zinc-blende SiGe, B substituting for Si neighboring a H interstitial, ordered arrangement of the alloy atoms
functional: HSE
remark: B_Si–H_i(0) can rearrange into a lower defect
magnetic moment (q = 0): 0 μ_B

β-silicon nitride, C substituting for Si neighboring Ti substituting for Si
functional: HSE
remark: some electrons of C_Si–Ti_Si(-4) may be the host's own; C_Si–Ti_Si(-4) may not be converged
magnetic moment (q = -4): 0 μ_B

baddeleyite (zirconia), H interstitial neighboring an O self-interstitial
functional: HSE
magnetic moment (q = +1): 0 μ_B
magnetic moment (q = -1): 0 μ_B
magnetic moment (q = -3): 0 μ_B

2H-molybdenum disulfide, N substituting for S neighboring a Mo vacancy defect
functional: HSE
remark: the host may rearrange around N_S–v_Mo(-2); N_S–v_Mo can rearrange into a lower defect
magnetic moment (q = -2): 1 μ_B

anatase titanium dioxide, N substituting for O
functional: HSE
remark: the host may rearrange around N_O(+7); N_O(+7) may not be converged
magnetic moment (q = +7): 0 μ_B

4H-silicon carbide, P substituting for C
functional: HSE
magnetic moment (q = +1): 0 μ_B

alpha-quartz SiO2 [P3221], Hf on Si's site next to Sn on Si's site
functional: HSE
magnetic moment (q = 0): 0 μ_B

hexagonal lanthanum oxide, Ge substituting for La neighboring an O self-interstitial
functional: HSE
remark: some electrons of Ge_La–O_i(-5) may be the host's own; the host may rearrange around Ge_La–O_i(-5)
magnetic moment (q = -5): 0 μ_B

HfO2 [Pca21], Ti on Hf's site next to a vacancy of Hf
functional: HSE
remark: Ti_Hf–v_Hf(+2) can rearrange into a lower defect; the host may rearrange around Ti_Hf–v_Hf(+2); Ti_Hf–v_Hf can rearrange into a lower defect
magnetic moment (q = +2): 2 μ_B

diamond cubic Si [Fd-3m], Se on Si's site next to Se on Si's site
functional: HSE
magnetic moment (q = +2): 0 μ_B
magnetic moment (q = +1): 1 μ_B
magnetic moment (q = 0): 0 μ_B

wurtzite aluminum nitride, O substituting for N neighboring S substituting for N
functional: HSE
magnetic moment (q = +2): 0 μ_B
magnetic moment (q = 0): 0 μ_B

α-beryllium oxide, B substituting for Be neighboring Li substituting for Be
functional: HSE
remark: some electrons of B_Be–Li_Be(-4) may be the host's own; B_Be–Li_Be(-4) may not be converged
magnetic moment (q = -4): 0 μ_B